## Sc5AuAg4 [P4/mmm]
PBEsol results
elastic modulus C33: 120.5 GPa
elastic modulus C44: 49.67 GPa
Poisson's ratio ν_H in the Hill approximation: 0.354
longitudinal sound speed in the polycrystalline material: 4.318 km s⁻¹
v_t (polycrystal): 2.054 km s⁻¹
Θ_D (elastic): 256.5 K

## Mg2LaTaO6 [R-3]
r2SCAN results
elastic modulus C33: 280.9 GPa
elastic modulus C44: 74.98 GPa
Poisson's ratio ν_H in the Hill approximation: 0.283
longitudinal sound speed in the polycrystalline material: 6.721 km s⁻¹
v_t (polycrystal): 3.699 km s⁻¹
Θ_D (elastic): 524.1 K

## Zr₃Mo₃Ge₂Si [P6̄2m]
PBEsol results
elastic modulus C33: 246.8 GPa
elastic modulus C44: 107.8 GPa
Poisson's ratio ν_H in the Hill approximation: 0.302
longitudinal sound speed in the polycrystalline material: 6.019 km s⁻¹
v_t (polycrystal): 3.207 km s⁻¹
Θ_D (elastic): 416.6 K

## CsCl-type CsI
r2SCANh results
elastic modulus C33: 23.8 GPa
elastic modulus C44: 6.3 GPa
elastic modulus C66: 6.3 GPa
experiment: C44 = 6.2 GPa (cesium chloride, single crystal)